compound & space group & case & functional & remark & result \\
\hline
monoclinic AgMg$_3$Sc & C2/m, #12 & - & DFT-r2SCAN & - & reflectance trough wavelength 460 nm; reflectivity at the dip wavelength 59 % \\
orthorhombic NiBaSi & Cmce, #64 & - & DFT-r2SCAN & - & unsigned quadrupole coupling constant (QCC) of Ni 5.24 MHz; highest zero-field quadrupole resonance frequency of the Ni nuclei 2.98 MHz; electric field gradient V$_{zz}$ at Si -5.24 ×10²¹ V/m²; (V$_{xx}$ − V$_{yy}$)/V$_{zz}$ at the Si site 0.73 \\
tetragonal AlLiGeS$_4$ & I$\bar{4}$, #82 & - & derived from r2SCAN and from AFQMC on cohesion (with the RPA's size correction) & - & cohesive energy density (CED) by auxiliary-field QMC 0.1862 eV/Å³ \\
SrTa4S8 & C2/m & - & DFT-r2SCAN & elastically unstable & elastic constant C$_{46}$ 0.0 GPa \\
monoclinic NS & P2$_1$/c, #14 & at 6 GPa & rVV10 & doubtful: a label or description may not fit the structure that was computed & minimum optical phonon frequency ω$_{min}$ at the Γ point (imaginary modes negative) 129.4 1/cm \\
rhombohedral Al$_3$NiHf$_2$ & R$\bar{3}$m, #166 & - & DFT-r2SCAN & - & magnetization M 0.0 μ_B/atom \\
monoclinic ZnPdSr$_4$ & C2/c, #15 & - & DFT-r2SCAN & - & hydrostatic bulk modulus 20.3 GPa \\
monoclinic BiSnBa$_2$As & P2$_1$/m, #11 & at 300 K & r2SCAN+rVV10 & - & median group velocity v$_g$ of the heat carriers in the most thermally resistive direction 0.82 km s⁻¹; median relaxation time τ of the heat carriers in the most thermally resistive direction 6.5 ps \\